{"compound": "MoB4", "space_group": "Immm, orthorhombic", "method": "DFT (PBEsol)", "unit cell volume (Z = 2) [Å³]": 83.73, "volume per atom [Å³]": 8.373}
{"compound": "Heusler MnNi2Sn", "space_group": "Fm-3m, cubic", "method": "MACE-MPA-0 (machine-learned potential)", "unit cell volume [Å³]": 223.3, "number of formula units Z": 4}
{"compound": "NiAg3", "space_group": "P63/mmc, hexagonal", "method": "EAM (force field)", "unit cell volume (8 atoms) [Å³]": 127.3, "volume per atom [Å³]": 15.92}
{"compound": "Ba2STe", "space_group": "Pmmn", "method": "r2SCAN meta-GGA", "unit cell volume [Å³]": 307.6, "number of formula units Z": 2}
{"compound": "Ta3GaC2", "space_group": "P-3m1, trigonal", "method": "r2SCAN meta-GGA", "unit cell volume (Z = 1) [Å³]": 79.38}
{"compound": "Rb2Zn3AcF12", "space_group": "R-3m", "method": "r2SCAN meta-GGA", "unit cell volume (hexagonal axes) [Å³]": 828.4, "number of atoms in the cell": 54}
{"compound": "L12 TiCo3", "space_group": "Pm-3m", "method": "r2SCAN meta-GGA", "unit cell volume (4 atoms) [Å³]": 46.08}
{"compound": "BSe", "space_group": "R-3m, rhombohedral", "method": "r2SCAN+rVV10", "unit cell volume (hexagonal axes) [Å³]": 195.1, "number of atoms in the cell": 12, "volume per atom [Å³]": 16.26}
{"compound": "Ge2SSe", "space_group": "Pmc21, orthorhombic", "method": "rev-vdW-DF2", "unit cell volume [Å³]": 177.6, "number of formula units Z": 2}
{"compound": "ScP3O9", "space_group": "Cc, monoclinic", "method": "r2SCAN meta-GGA", "unit cell volume (Z = 4) [Å³]": 693.2}
{"compound": "TiNbMo2", "space_group": "Pm, monoclinic", "method": "PET-OMat-S (machine-learned potential)", "unit cell volume (4 atoms) [Å³]": 65.93}
{"compound": "GeSi2N4", "space_group": "P21/m", "method": "r2SCAN+rVV10", "unit cell volume [Å³]": 153.6, "number of atoms in the cell": 14, "volume per atom [Å³]": 10.97}
{"compound": "RbNaPb2Sb2", "space_group": "Cm, monoclinic", "method": "r2SCAN meta-GGA", "unit cell volume [Å³]": 441.0, "number of formula units Z": 2}
{"compound": "BaCu2Te2", "space_group": "I4/mmm", "method": "r2SCAN meta-GGA", "unit cell volume [Å³]": 258.8, "number of atoms in the cell": 10}
{"compound": "Mo3ReSi8", "space_group": "Pm", "method": "r2SCAN meta-GGA", "unit cell volume [Å³]": 167.6, "number of atoms in the cell": 12}
{"compound": "CaY2O4", "space_group": "Fd-3m, cubic", "method": "r2SCAN+D3(BJ)", "unit cell volume [Å³]": 877.0, "number of atoms in the cell": 56}
{"compound": "CuAlOSe", "space_group": "R3m, rhombohedral", "method": "PBE+D3(BJ)", "unit cell volume (hexagonal axes) [Å³]": 177.0, "number of atoms in the cell": 12}
{"compound": "tetragonal KO2", "space_group": "I4/mmm, tetragonal", "method": "optB86b-vdW", "unit cell volume (6 atoms) [Å³]": 99.06}
{"compound": "Ag5IO6", "space_group": "R-3c, rhombohedral", "method": "r2SCAN meta-GGA", "unit cell volume (hexagonal axes, Z = 6) [Å³]": 981.4}
{"compound": "FePt2Sn4", "space_group": "R-3m, rhombohedral", "method": "r2SCAN meta-GGA", "unit cell volume (hexagonal axes, Z = 3) [Å³]": 440.2, "volume per atom [Å³]": 20.96}
{"compound": "FeCoSb", "space_group": "F-43m, cubic", "method": "r2SCAN meta-GGA", "unit cell volume (12 atoms) [Å³]": 192.7, "volume per atom [Å³]": 16.06}
{"compound": "Ni3Ag6In2", "space_group": "C2/m, monoclinic", "method": "HSE06 hybrid DFT", "unit cell volume [Å³]": 354.9, "number of atoms in the cell": 22, "volume per atom [Å³]": 16.13}
{"compound": "Y5Au2Si2", "space_group": "Cmce", "method": "r2SCAN meta-GGA", "unit cell volume (36 atoms) [Å³]": 869.0, "volume per atom [Å³]": 24.14}
{"compound": "GdBi6InGe4Te15", "space_group": "P3, trigonal", "method": "r2SCAN+rVV10", "unit cell volume (27 atoms) [Å³]": 868.9}
{"compound": "Pt3AuPd2Cu6", "space_group": "I4mm, tetragonal", "method": "DFT (PBEsol)", "unit cell volume (24 atoms) [Å³]": 319.8, "volume per atom [Å³]": 13.32}
{"compound": "Cu2CdSiSe3S", "space_group": "Pmn21, orthorhombic", "method": "HSE06 hybrid DFT", "unit cell volume [Å³]": 350.1, "number of formula units Z": 2}
{"compound": "Wadsley–Roth Nb12WO33", "method": "HSE06 hybrid DFT", "unit cell volume (Z = 2) [Å³]": 1264}
{"compound": "TiWRuC", "space_group": "P63mc", "method": "PW91", "unit cell volume (8 atoms) [Å³]": 103.1, "volume per atom [Å³]": 12.89}
{"compound": "BaPd2Ge", "space_group": "P63/mmc, hexagonal", "method": "PET-OMat-S (machine-learned potential)", "unit cell volume (Z = 2) [Å³]": 193.7}
{"compound": "Hf6ZrSnO16", "space_group": "P-42m, tetragonal", "method": "r2SCAN meta-GGA", "unit cell volume [Å³]": 336.5, "number of formula units Z": 1}
{"compound": "La2RhSe", "space_group": "R-3m, rhombohedral", "method": "MACE-MPA-0 (machine-learned potential)", "unit cell volume (hexagonal axes) [Å³]": 339.8, "number of formula units Z": 3}
{"compound": "Cs2TlInF6", "space_group": "Fm-3m, cubic", "method": "DFT (PBEsol)", "unit cell volume [Å³]": 834.3, "number of formula units Z": 4, "volume per atom [Å³]": 20.86}